First-principles data

AuAlTe2 (Pccm)
functional: r2SCAN+rVV10
computed monolayer energy gap: 1.93 eV
computed single-layer band gap including spin-orbit interaction: 1.79 eV

La6RuPt3 (P2_1/c)
functional: r²SCAN
electric field gradient V_zz at Ru: 3.84 ×10²¹ V/m²
quadrupole asymmetry parameter for ruthenium: 0.56
size of the Ru NMR quadrupolar coupling C_Q: 42.7 MHz
highest-frequency Ru NQR line: 12.1 MHz

Zr2CuAl (Amm2)
functional: r²SCAN
ħω_p (intraband, unscreened): 3.73 eV
lowest unscreened intraband plasma energy over electric-field directions: 2.62 eV
ħω of the lowest plasmon: 15.82 eV
solar absorptance at zero transmittance: 45 %
light transmittance τ_v of a 10 nm layer: 32 %
bandwidth of hyperbolic dispersion: 0.00 eV

AlGeSe (R-3m)
functional: r2SCAN + spin-orbit coupling
remark: The undoped crystal's own electrons and holes change the coefficient by 10 μV/K or more up to 10¹⁸ per cm³ at 900 K, and the second set's often at heavier doping and lower temperature too. Those values hang on the gap, and on giving electrons and holes the same relaxation time. r2SCAN usually makes a gap too narrow. HSE06 gives these bands a gap of 1.27 eV
undoped Seebeck coefficient at 600 K: 116 uV/K

TmPdAs (Pnma)
functional: r²SCAN
closest Pd–As contact distance: 2.59 Å
closest Tm–As contact distance: 2.86 Å

Ni2SiO5 (P2_1/c)
functional: r2SCAN+U
ρ: 4.33 g/cm3
decomposition energy ΔE_d (compound minus competing phases): 139 meV/atom
D(E_F): 0.07 per eV per atom

zinc-blende GaAs (F-43m), K on Ga's site
functional: r2SCAN with HSE06 band edges
remark: further charges may be stable
unpaired-electron count n_unp at a net charge of 0: 0.00
unpaired-electron count n_unp at a net charge of -1: 1
unpaired-electron count n_unp at a net charge of -2: 0.00

Ba2VI6 (P21/c)
functional: r2SCAN+U+rVV10
modulus of the V atomic spin moment with SO coupling: 2.68 μB
net spin magnetisation including spin-orbit coupling: 3.00 μB per formula unit

Lu5Re2O12 (C2/m)
functional: r²SCAN
hole effective mass along the b axis: 0.71 mₑ
valence-band hole effective mass at an angle of 4° to a: 9.2 mₑ
hole effective mass at 4° from the normal to the ab plane: 46 mₑ

Y2CoRu3 (R-3m)
functional: r2SCAN + spin-orbit coupling
orbital magnetic moment of cobalt with spins along c: 0.089 μB
orbital magnetic moment of ruthenium with spins along c: 0.002 μB
local orbital moment on Y for spin quantisation along the a axis: -0.001 μB
local orbital moment on Co for spin quantisation along the a axis: 0.074 μB

C15H11F3N2O2Pd (Cc)
functional: r2SCAN+rVV10
hole effective mass along the b axis: 1.5 mₑ
hole effective mass along [001]: 17 mₑ

LaAg4Au (F-43m)
functional: r²SCAN
nearest-neighbour spacing d(Ag–Ag): 2.76 Å
closest Ag–Au contact distance: 3.26 Å
closest La–Ag contact distance: 3.26 Å